Calculated properties

According to HSEsol, In18GeSb6S35 (Pm) has a volumetric mass density of 4.87 g/cm^3.